Within r²SCAN+rVV10, NaU2O2Br6 (Immm) is found to have a field gradient Vzz (Na) of 0.077 ×10²¹ V/m², a field gradient's asymmetry (Na) of 0.83, a quadrupole coupling size (Na) of 0.194 MHz, a highest NQR line (Na) of 0.107 MHz, a field gradient Vzz (O) of 1.83 ×10²¹ V/m² and a field gradient's asymmetry (O) of 0.02.
Within DFT (r2SCAN), HfNb₂Ga₄ (I4/mmm, no. 139) is found to have a field gradient Vzz (Hf) of 20.4 ×10²¹ V/m², a field gradient's asymmetry (Hf) of 0.00, a quadrupole coupling size (Hf) of 1663 MHz, a highest NQR line (Hf) of 356 MHz, a field gradient Vzz (Nb) of -9.26 ×10²¹ V/m² and a field gradient's asymmetry (Nb) of 0.00.
Ru(TeO3)2 (P21/c) was studied in DFT (r2SCAN), where its field gradient Vzz (Ru) equals 18.8 ×10²¹ V/m², its field gradient's asymmetry (Ru) equals 0.07, its quadrupole coupling size (Ru) equals 209 MHz, its highest NQR line (Ru) equals 62.5 MHz, its field gradient Vzz (Te) equals -42.4 ×10²¹ V/m² and its field gradient's asymmetry (Te) equals 0.08.
Within DFT (r2SCAN), Fe2Rh4ZnGa (P4/mmm) is found to have a field gradient Vzz (Rh) of -1.23 ×10²¹ V/m², a field gradient's asymmetry (Rh) of 1, a field gradient Vzz (Zn) of 0.04 ×10²¹ V/m², a field gradient's asymmetry (Zn) of 0.00, a quadrupole coupling size (Zn) of 0.124 MHz and a highest NQR line (Zn) of 0.037 MHz.
Co₂GaGe (P4/mmm, no. 123) was studied in DFT (r2SCAN), where its field gradient Vzz (Co) equals -1.30 ×10²¹ V/m², its field gradient's asymmetry (Co) equals 0.44, its quadrupole coupling size (Co) equals 13.2 MHz, its highest NQR line (Co) equals 2.78 MHz, its field gradient Vzz (Ga) equals -1.98 ×10²¹ V/m² and its field gradient's asymmetry (Ga) equals 0.00.
SrRuAgP (P4/nmm, no. 129) was studied in DFT (r2SCAN), where its field gradient Vzz (Sr) equals -6.85 ×10²¹ V/m², its field gradient's asymmetry (Sr) equals 0.00, its quadrupole coupling size (Sr) equals 50.5 MHz, its highest NQR line (Sr) equals 8.42 MHz, its field gradient Vzz (Ru) equals 6.19 ×10²¹ V/m² and its field gradient's asymmetry (Ru) equals 0.00.
Ag₃RhF₆ (C2/m, no. 12) was studied in DFT (r2SCAN), where its field gradient Vzz (Rh) equals -2.04 ×10²¹ V/m² and its field gradient's asymmetry (Rh) equals 0.74.
Within DFT (r2SCAN), SrAgTe₂S₄ (I4̄2m, no. 121) is found to have a field gradient Vzz (Te) of -69.7 ×10²¹ V/m², a field gradient's asymmetry (Te) of 0.00, a field gradient Vzz (S) of 16.2 ×10²¹ V/m², a field gradient's asymmetry (S) of 0.33, a quadrupole coupling size (S) of 27.1 MHz and a highest NQR line (S) of 13.8 MHz.
Within DFT (r2SCAN), LaCo2Sb2 (I4/mmm) is found to have a field gradient Vzz (La) of -2.97 ×10²¹ V/m², a field gradient's asymmetry (La) of 0.00, a quadrupole coupling size (La) of 14.8 MHz, a highest NQR line (La) of 3.17 MHz, a field gradient Vzz (Co) of -4.32 ×10²¹ V/m² and a field gradient's asymmetry (Co) of 0.15.
Within DFT (r2SCAN), Ca₈RhPt₂ (Cm, no. 8) is found to have a field gradient Vzz (Rh) of -3.44 ×10²¹ V/m² and a field gradient's asymmetry (Rh) of 0.95.
Within DFT (r2SCAN), ordered TaMnIrGa₀.₅Al₀.₅ (P4̄m2, no. 115) is found to have a field gradient Vzz (Mn) of 0.08 ×10²¹ V/m², a field gradient's asymmetry (Mn) of 0.93, a quadrupole coupling size (Mn) of 0.641 MHz, a highest NQR line (Mn) of 0.172 MHz, a field gradient Vzz (Ga) of 0.11 ×10²¹ V/m² and a field gradient's asymmetry (Ga) of 0.00.
Within DFT (r2SCAN), YCo₂As₂ (P4/nmm, no. 129) is found to have a field gradient Vzz (Y) of -0.57 ×10²¹ V/m² and a field gradient's asymmetry (Y) of 0.00.
LiTlBe2Cl6 (C2/c) was studied in r²SCAN+rVV10, where its field gradient Vzz (Be) equals -0.37 ×10²¹ V/m², its field gradient's asymmetry (Be) equals 0.82, its quadrupole coupling size (Be) equals 0.470 MHz and its highest NQR line (Be) equals 0.260 MHz.
Within DFT (r2SCAN), Ba₂AlRuO₆ (Fm3̄m, no. 225) is found to have a field gradient Vzz (Ba) of 0.31 ×10²¹ V/m², a field gradient's asymmetry (Ba) of 0.00, a quadrupole coupling size (Ba) of 1.76 MHz, a highest NQR line (Ba) of 0.880 MHz, a field gradient Vzz (Al) of -0.187 ×10²¹ V/m² and a field gradient's asymmetry (Al) of 0.00.
Within DFT (r2SCAN), La2Fe2Al (Cmmm) is found to have a field gradient Vzz (La) of -10.8 ×10²¹ V/m², a field gradient's asymmetry (La) of 0.24, a quadrupole coupling size (La) of 53.8 MHz, a highest NQR line (La) of 11.5 MHz, a field gradient Vzz (Fe) of 3.92 ×10²¹ V/m² and a field gradient's asymmetry (Fe) of 0.69.
Within DFT (r2SCAN), Zr₄AuC₂Bi (P6̄m2, no. 187) is found to have a field gradient Vzz (Bi) of -59.7 ×10²¹ V/m², a field gradient's asymmetry (Bi) of 0.00, a quadrupole coupling size (Bi) of 609 MHz and a highest NQR line (Bi) of 102 MHz.
Within DFT (r2SCAN), SrLa₂Si₆ (P6/mmm, no. 191) is found to have a field gradient Vzz (La) of -0.92 ×10²¹ V/m², a field gradient's asymmetry (La) of 0.00, a quadrupole coupling size (La) of 4.58 MHz, a highest NQR line (La) of 0.981 MHz, a field gradient Vzz (Si) of -3.04 ×10²¹ V/m² and a field gradient's asymmetry (Si) of 0.04.
Within DFT (r2SCAN), Sr₂Rh₃Ga₅ (Ibam, no. 72) is found to have a field gradient Vzz (Sr) of 1.59 ×10²¹ V/m², a field gradient's asymmetry (Sr) of 0.51, a quadrupole coupling size (Sr) of 11.7 MHz and a highest NQR line (Sr) of 1.91 MHz.
Cu₂ZnGaS₄ (I4̄2m, no. 121) was studied in DFT (r2SCAN), where its field gradient Vzz (Cu) equals 0.74 ×10²¹ V/m², its field gradient's asymmetry (Cu) equals 0.00, its quadrupole coupling size (Cu) equals 3.95 MHz, its highest NQR line (Cu) equals 1.97 MHz, its field gradient Vzz (Zn) equals 0.61 ×10²¹ V/m² and its field gradient's asymmetry (Zn) equals 0.00.
TiTa2VC4 (P2/m) was studied in DFT (r2SCAN), where its field gradient Vzz (Ti) equals 0.47 ×10²¹ V/m², its field gradient's asymmetry (Ti) equals 0.78, its quadrupole coupling size (Ti) equals 2.82 MHz, its highest NQR line (Ti) equals 0.566 MHz, its field gradient Vzz (V) equals -0.68 ×10²¹ V/m² and its field gradient's asymmetry (V) equals 0.22.
Within DFT (r2SCAN), Hf₂CrNi (P4/mmm, no. 123) is found to have a field gradient Vzz (Hf) of 0.27 ×10²¹ V/m², a field gradient's asymmetry (Hf) of 0.00, a quadrupole coupling size (Hf) of 22.2 MHz, a highest NQR line (Hf) of 4.75 MHz, a field gradient Vzz (Cr) of 2.92 ×10²¹ V/m² and a field gradient's asymmetry (Cr) of 0.00.
Within DFT (r2SCAN), VCrMn₂ (P4/mmm, no. 123) is found to have a field gradient Vzz (V) of 1.46 ×10²¹ V/m², a field gradient's asymmetry (V) of 0.00, a quadrupole coupling size (V) of 1.84 MHz, a highest NQR line (V) of 0.394 MHz, a field gradient Vzz (Cr) of -1.62 ×10²¹ V/m² and a field gradient's asymmetry (Cr) of 0.00.
Rb2WF7 (C2/c) was studied in r²SCAN+U, where its field gradient Vzz (Rb) equals -4.79 ×10²¹ V/m², its field gradient's asymmetry (Rb) equals 0.99, its quadrupole coupling size (Rb) equals 15.5 MHz, its highest NQR line (Rb) equals 8.90 MHz, its field gradient Vzz (W) equals 22.9 ×10²¹ V/m² and its field gradient's asymmetry (W) equals 0.49.
CoSbO4 (Cmmm) was studied in r²SCAN+U, where its field gradient Vzz (Co) equals 1.07 ×10²¹ V/m², its field gradient's asymmetry (Co) equals 0.63, its quadrupole coupling size (Co) equals 10.9 MHz, its highest NQR line (Co) equals 2.24 MHz, its field gradient Vzz (Sb) equals -9.76 ×10²¹ V/m² and its field gradient's asymmetry (Sb) equals 0.86.